According to r2SCAN with spin–orbit coupling, cubic CuFe4Nb (F-43m) has a spin magnetisation of 1.15 T.